Ge₅N₂Sr₆ in Pmmn by DFT (r2SCAN) -> second-order elastic constant C11 110 GPa, second-order elastic constant C12 19.4 GPa, second-order elastic constant C13 23.7 GPa, second-order elastic constant C22 102 GPa, second-order elastic constant C23 27.6 GPa, second-order elastic constant C33 86.3 GPa